[r2SCAN+rVV10] monoclinic IrNb3S8 [C2/m]: cell volume (Z = 2) = 461.5 Å³